We ran r²SCAN on BaAl<sub>2</sub>P<sub>2</sub> (space group P2<sub>1</sub>/c, no. 14) (absolute temperature 600 K) and found that its phonon frequency at which cumulative κ<sub>lat</sub> reaches 50% of the total is 37 cm-1 and its phonon frequency at which cumulative κ<sub>lat</sub> reaches 90% of the total is 154 cm-1.